[r²SCAN with HSE06 band edges] PtSiSb (No. 61), arsenic at the antimony position, in the growth regime where the defect forms most readily: defect formation enthalpy with the Fermi energy at midgap = 0.22 eV
[hybrid DFT (HSE06)] SnFe4Hf (No. 216): calculated electronic band gap = 0.00 eV
[r²SCAN+D3(BJ)] ZrMoWO8 (P3m1): heat of formation = -2.59 eV atom⁻¹
[DFT (r2SCAN)] InNi7Si16 (No. 225): net magnetization = 0.00 μ_B/atom
[DFT (r2SCAN)] ZnPt4SrSb (No. 148): reflectivity (450 nm) = 54 %, reflectivity (550 nm) = 61 %, reflectivity (633 nm) = 59 %, reflectivity (650 nm) = 59 %
[DFT (r2SCAN)] Zn2AgBa8 (No. 12): Ba 5d contribution to N(EF) in states per eV per Ba atom = 1.11, Ag 4d contribution to N(EF) in states per eV per Ag atom = 0.033, Zn 3d contribution to N(EF) in states per eV per Zn atom = 0.004
[DFT (r2SCAN)] lithium ytterbium sulfide (No. 166): bulk resistivity times mean free path along the axis where the product is largest = 250 ×10⁻¹⁶ Ω m²
[DFT (r2SCAN)] CuNi3Sr2Si2 (No. 156): Drude plasma energy = 5.2 eV, ⟨v_F²⟩^(1/2) = 0.67 ×10⁶ m/s, logarithmic average phonon frequency ω_log = 19 meV, coupling-weighted RMS phonon energy = 23 meV, λ⟨ω²⟩ = 140 meV², λ-weighted median phonon energy = 20 meV
[hybrid DFT (HSE06)] GdTi2O5 (Pbam): largest magnitude of the magnetisation integrated over one Gd-centred atomic sphere = 6.89 Bohr magnetons, largest magnitude of the magnetisation integrated over one Ti-centred atomic sphere = 0.61 Bohr magnetons
[SevenNet-l3i5 (machine-learned potential)] FeMnYGe2 (No. 119), under biaxial strain of +1.5% in the (001) plane: E_strain = 3.385 meV/atom, mean in-plane stress σ∥ (positive = tensile) = 2.130 GPa
[HSE06+SOC] BaLiP (No. 194), holes: S (600 K, doping 1e+18 cm⁻³) = 576 μV/K, S (600 K, doping 1e+19 cm⁻³) = 380 μV/K, S (600 K, doping 1e+20 cm⁻³) = 203 μV/K, S (600 K, doping 1e+21 cm⁻³) = 83 μV/K
[DFT (LDA)] Nb3In (Pm-3n): near-Fermi-level density of states (DOS, window half-width ≈ 0.4 eV) = 1.349 states/eV per atom
[DFT (r2SCAN)] PdTi2ZrO (No. 140): average volume per atom = 14.7 A^3/atom
[r²SCAN with HSE06 band edges] magnesium sulfide (No. 160), phosphorus at the sulfur position, Wyck. 3a, frac. coords. 0 0 0.31: zero-phonon transition energy for electron capture by the q = 0 defect = 2.49 eV, relaxation energy for electron capture in charge state 0 = 0.64 eV, average phonon energy for electron capture in charge state 0 = 38 meV, HR factor S, lower limit (e⁻ capture, charge state 0) = 16.7, classical barrier for nonradiative electron capture in the 0 charge state = 1.36 eV, luminescence peak if a centre of charge 0 captures an electron radiatively = 1.86 eV
[DFT (r2SCAN)] AlIn3O6 (No. 148): vibrational free energy F_vib at T = 50 K = 68 meV/atom, vibrational free energy F_vib at T = 100 K = 66 meV/atom, vibrational free energy F_vib at T = 200 K = 59 meV/atom, vibrational free energy F_vib at T = 298 K = 44 meV/atom, vibrational free energy F_vib at T = 600 K = -38 meV/atom, vibrational free energy F_vib at T = 1000 K = -202 meV/atom
[DFT (r2SCAN)] K2PdCl4F2 (I4/mmm): EFG tensor eigenvalue Vzz for K = -0.45 ×10²¹ V/m², quadrupole asymmetry parameter for potassium = 0.00, magnitude of e²qQ/h at the K site = 0.656 MHz, highest NQR transition frequency for K = 0.328 MHz, EFG tensor eigenvalue Vzz for Cl = 25.5 ×10²¹ V/m², quadrupole asymmetry parameter for chlorine = 0.03